Computed values

Within PBEsol, Ni4Fe5 in I4/mmm, #139 is found to have a current-weighted electron mean free path at 300 K of 53 nm and a spin polarisation of the current towards the majority spin of 98 %.
IrFe15 in Pm-3m, #221 was studied in PBEsol, where its current-weighted electron mean free path at 300 K equals 8.0 nm and its spin polarisation of the current towards the majority spin equals -15 %.
Within PBEsol, Co2EuSi2 in I4/mmm, #139 is found to have a current-weighted electron mean free path at 300 K of 12 nm and a spin polarisation of the current towards the majority spin of 31 %.